At the GAM level, Pb substituting for Mg (3-fold site) in Ba6Mg7 [R-3m] (1 in 14) shows a N(E) within ~0.4 eV of E_F of 1.011 states/eV per atom.
According to GGA-PBEsol, CaMg2Se3 [Immm] has a harmonic average of the effective mass of holes over crystal directions of 0.378 m₀, a VRH shear modulus G of 37.66 GPa, a VRH Young's modulus of 93.32 GPa, a Poisson's ratio from the Hill-averaged bulk and shear moduli of 0.239 and a speed of sound (longitudinal, polycrystalline) of 5.176 km/s.
According to r2SCAN+U, K2MnV2O7 [P-421m] has an average electron effective mass of 15.00 m₀.
According to r2SCAN+rVV10, CsGdS2 [R-3m] has a splitting between the top valence band and the next same-spin band of 0.00 eV.
According to HSE06 with spin–orbit coupling, conduction-band electrons in AgCuIn2S4 [I-42m] has a S (600 K, doping 1e+18 cm⁻³) of -345 μV K⁻¹, a S (600 K, doping 1e+19 cm⁻³) of -164 μV K⁻¹ and a S (600 K, doping 1e+20 cm⁻³) of -53 μV K⁻¹.
According to GGA-PBEsol, Ag4Co3IrTe8 [R-3m] (-3% biaxial strain in the (0001) plane, other dimensions held) has a N(E) within ~0.4 eV of E_F of 0.475 states/eV per atom, a strain energy per atom of 18.91 meV per atom and a mean in-plane stress (negative in compression) of -4.119 GPa.
According to r2SCAN meta-GGA, Ba2PdCuAl6 [R-3m] has a resistivity–mean free path product along the worst axis of 31.2 ×10⁻¹⁶ Ω m².
At the r2SCAN meta-GGA level, Sc2CuZn5 [Cmcm] shows a width of the energy range where the principal components of Re ε differ in sign of 0.00 eV and an average interband contribution to Im(ε) in the 800–2500 nm range of 52.
According to HSE06 hybrid DFT, Rb2AgNbO4 [I-42m] has an average volume per atom of 21.0 Å³/atom.
At the r2SCAN meta-GGA level, α-silver orthovanadate shows an average electron effective mass of 1.60 m₀.
At the r2SCAN meta-GGA level, Sc4IrAg [F-43m] shows a Drude plasma frequency of 1.24 eV, an rms band velocity at the Fermi level of 1.13 ×10⁵ m/s and a ρ_0λ product of 39.6 ×10⁻¹⁶ Ω m².
At the r2SCAN+U level, Zn4MnO5 [P3m1] shows an electron mass m* in the basal (ab) plane of 0.23 m₀ and an electron effective mass along the c axis of 0.28 m₀.
According to HSE06 hybrid DFT, Ni2PtAl3 [P3m1] (+1% biaxial strain in the (10-10) plane) has a N(E) within ~0.2 eV of E_F of 0.334 states/eV per atom, a strain energy per atom of 1.469 meV per atom and a mean in-plane stress (negative in compression) of 2.204 GPa.
At the HSE06 hybrid DFT level, antisite Se on the Ga sublattice (Se_{Ga}) in chalcopyrite copper gallium selenide shows a ZPL position for electron capture by a center of charge 0 of 0.74 eV, a d_FC (electron capture, initial charge state 0) of 0.30 eV, a mean phonon energy of the q → q − 1 electron-capture transition with q = 0 of 23 meV, a lower-bound Huang-Rhys factor for capture of an electron by the defect with charge 0 of 13.1, a classical ΔE_b for nonradiative electron capture at charge 0 of 0.17 eV and an emission peak energy for radiative electron capture in charge state 0 of 0.45 eV.
According to PBEsol+DMFT, NiPdZn2As2 [P-4m2] (-1.5% uniaxial strain along [100]) has a largest paramagnetic-state d-shell local moment at long times of 0.038 Bohr magnetons, a largest instantaneous d-shell magnetic moment of 0.949 Bohr magnetons and a ratio of the quasiparticle effective mass to the band mass of 1.102.
According to r2SCAN meta-GGA, Ca2Zn3O5 [R3m] has a calculated band gap of 1.74 eV.
At the r2SCAN meta-GGA level, LaIrPd [Imma] shows a smallest palladium–palladium separation d_min of 2.71 Å, a smallest iridium–iridium separation d_min of 2.74 Å and a shortest La–Ir distance of 3.20 Å.
According to r2SCAN meta-GGA, Mg6GaO8 [Fm-3m] has a saturation magnetisation μ_0M_s of 0.079 T and a Fermi-level spin polarization of -100 %.
According to the Wannier-Mott model (on r2SCAN's masses and permittivity), Li2CdGeS4 [Pmn21] (remark: by the Wannier-Mott model) has a calculated E_b of the optical-gap exciton of 0.14 eV.
According to r2SCAN meta-GGA, potassium iodate [R3c] has an EFG V_zz (K) of 1.12 ×10²¹ V/m², an electric field gradient asymmetry η at the potassium nucleus of 0.00, a K NQCC (absolute value) of 1.64 MHz, a frequency of the uppermost K NQR line of 0.818 MHz, an EFG V_zz (I) of -53.4 ×10²¹ V/m² and an electric field gradient asymmetry η at the iodine nucleus of 0.00.
According to r2SCAN+U, Mn23SbO48 [Cmmm] (remark: the magnetic order is undecided) has a maximum atomic magnetic moment μ_max of 2.63 Bohr magnetons, a saturation magnetisation μ_0M_s of 0.05 T, a magnitude of the spin polarisation of the Fermi-level density of states of 3 % and a magnetic energy difference ΔE = E_other − E_FM (lowest-energy other order) of -14 meV per magnetic atom.
According to r2SCAN meta-GGA, Cu4AuZn4 [I4/mmm] has a real dielectric function ε_1(633 nm) of -12 and an imaginary part of the dielectric constant at a wavelength of 633 nm of 5.0.
At the r2SCAN meta-GGA level, HfPd9Zn2 [P4/mmm] shows a Hf-5d N(E_F) per eV per Hf atom of 0.47, a Pd-4d N(E_F) per eV per Pd atom of 0.87 and a Zn-3d N(E_F) per eV per Zn atom of 0.014.
According to r2SCAN+rVV10, Ca2CeCl8 [C2/m] has a mean Bader basin volume V_Bader of Ca of 13.6 Å³, a mean Bader basin volume V_Bader of Ce of 17.7 Å³ and a mean Bader basin volume V_Bader of Cl of 31.6 Å³.
According to r2SCAN meta-GGA, the copper–zinc anti-site defect pair in wurtz-stannite copper zinc silicon sulfide (charge: 0) has a site-exchange energy for two neighboring atoms of 0.22 eV.
According to r2SCAN+U, MgCo3P8O24 [C2] has a calculated band gap of 3.81 eV.
At the r2SCAN meta-GGA level, CuGaO2 [Pna21] shows a highest phonon frequency ω_max of 711 cm-1, a highest LO phonon frequency at Γ of 711 cm-1, an arithmetic mean of the phonon frequencies of 309 cm-1, a Debye characteristic temperature from the first moment of the phonon spectrum of 592 K, a width of the largest phonon bandgap of 103 cm-1 and a ZPE of 57.4 meV per atom.
At the HSE06 hybrid DFT level, Pm2GeCl2 [R-3m] (remark: 4f levels left out) shows a calculated monolayer bandgap E_g of 0.50 eV.
At the r2SCAN meta-GGA level, MgCu2F6 [P-31m] shows a formation energy per atom of -2.40 eV per atom.
At the r2SCAN shifted to the HSE06 gap level, InAlN2 [Pna21] shows a refractive index at 589 nm for light polarized along a of 2.32, a n_b(589 nm) of 2.37 and a refractive index for 589 nm light polarised parallel to the c-axis of 2.39.
According to r2SCAN+U, V2OF5 [P1] has a m_h* (5° from a) of 7.4 m₀.
According to DSH, Cr substituting for Si in orthorhombic BeSiN2 [Pna21] (1 in 8) has a calculated maximum bandgap in the neighbourhood of the Fermi energy of 5.298 eV, a calculated highest occupied to lowest unoccupied eigenvalue gap of 5.298 eV, a net spin magnetization integrated over the cell of 2 Bohr magnetons and a largest on-site spin moment of 1.876 Bohr magnetons.